Computed values

Q: What does DFT-PBEsol give for Bi4PO4Cl (C2/m, monoclinic)?
A: The cell volume is 364.1 Å³, the number of formula units Z is 2 and the volume per atom is 18.20 Å³.

Task: estimate the r2SCAN+U result for Na2Fe3Cl8 (R-3).
Answer: cell volume V (hexagonal axes) 904.8 Å³ and number of atoms in the cell 39

Task: estimate the DFT-r2SCAN result for BaPdAlSi2 (I4mm).
Answer: unit-cell volume 208.1 Å³ and number of atoms in the cell 10

Q: What does DFT-PBE give for karrooite (magnesium dititanate)?
A: The volume of the conventional unit cell (Z = 4) is 373.0 Å³.

Q: What does rSCAN give for Hg3Au (Pm-3m, cubic)?
A: The cell volume (4 atoms) is 87.64 Å³.

Task: estimate the r2SCAN+rVV10 result for ZnBaS2 (Pnma, orthorhombic).
Answer: unit cell volume (16 atoms) 390.9 Å³ and volume per atom 24.43 Å³

Task: estimate the rev-vdW-DF2 result for Bi2PdS6 (C2/m, monoclinic).
Answer: cell volume V (Z = 2) 423.1 Å³

Task: estimate the r2SCANh result for RuSn3In3Si2AsO8 (R3, rhombohedral).
Answer: unit cell volume (hexagonal axes, 54 atoms) 862.9 Å³

Q: What does PET-OMat-S+D3(BJ) (machine-learned potential) give for rutile (titanium(IV) oxide)?
A: The cell volume (6 atoms) is 63.04 Å³.

Task: estimate the DFT (LDA) result for AlB4As5 (R3m).
Answer: cell volume (hexagonal axes, 30 atoms) 456.1 Å³ and volume per atom 15.20 Å³

Task: estimate the DFT-r2SCAN result for ZrMoN2 (P63/mmc).
Answer: conventional cell volume 87.92 Å³ and number of atoms in the cell 8

Q: What does MS2 give for BaNbSbO6 (P312)?
A: The unit cell volume is 142.2 Å³ and the number of atoms in the cell is 9.